DFT results

crystal	space group	method	remark	net moment per formula unit [μB]
RbNaIn2Te4	I422	r2SCAN	-	0.00
AuYTe2	R-3m	r2SCAN+rVV10	-	0.00
AcLiSb2	P4/nmm	r2SCAN+rVV10	-	0.00
Ti2NbO2N3	C2/m	r2SCAN	-	0.00
GaBa2	C2/m	optB86b-vdW	-	0.00
FeRh4	R-3m	PBEsol	another spin order may be lower	2.59
La5As4H	I4/m	r2SCAN	-	0.00
Zr3TiFe4H4	Fmm2	r2SCAN+rVV10	doubtful; another spin order may be lower	4.18
MnFeO5As	C2/c	PBE+U	-	0.00
Fe3VSc4O12	P-1	GAM	another spin order may be lower	14.98
CoS	P4/nmm	r2SCAN+rVV10	other calculations of this phase find no net moment	0.51
FeNb5	P4/mmm	HSEsol	doubtful	0.28
LiBe2(BO3)Cl2	R3	r2SCAN+rVV10	-	0.00
CuCr3O8	C2/m	r2SCAN	-	0.00
Y3Mn2Tl4Ga5	Immm	PBE	-	0.00
Heusler InCu2Mn	-	PBE	-	3.74